[PBEsol+DMFT] LaFeIrSi2 (I-4m2, no. 119): electronic heat capacity coefficient γ = 7.045 mJ/(mol K²)
[PBEsol+DMFT] B2 ScRu (Pm-3m, no. 221): electronic heat capacity coefficient γ = 4.150 mJ/(mol K²)
[PBEsol+DMFT] Zr3Fe2Cu (P4/mmm, no. 123): electronic heat capacity coefficient γ = 13.122 mJ/(mol K²)
[PBEsol+DMFT] Ta2NbW5 (P-4m2, no. 115): electronic heat capacity coefficient γ = 8.688 mJ/(mol K²)
[PBEsol+DMFT] TaTiPtAl3 (P-6m2, no. 187): electronic heat capacity coefficient γ = 12.018 mJ/(mol K²)
[PBEsol+DMFT] (10-10)-oriented Ni5Al surface (P-62m, no. 189), 3.7 Å thick layer: electronic heat capacity coefficient γ = 142.86 mJ/(mol K²)
[PBEsol+DMFT] PtCo2PdNi4 (Pmmm): electronic heat capacity coefficient γ = 193.92 mJ/(mol K²)
[PBEsol+DMFT] Rh3Cu2Ag2 (Cmcm, no. 63): electronic heat capacity coefficient γ = 21.798 mJ/(mol K²)
[PBEsol+DMFT] rhombohedral Ni3C, +1% strain applied along the [11-20] axis: electronic heat capacity coefficient γ = 8.724 mJ/(mol K²)
[PBEsol+DMFT] TiMnCoGa (F-43m): electronic heat capacity coefficient γ = 47.92 mJ/(mol K²)
[PBEsol+DMFT] Sc3CoGa3Ge2 (P-62m): electronic heat capacity coefficient γ = 6.534 mJ/(mol K²)
[PBEsol+DMFT] YNiZn4 (R3m), on the lattice of YPdZn4: electronic heat capacity coefficient γ = 9.396 mJ/(mol K²)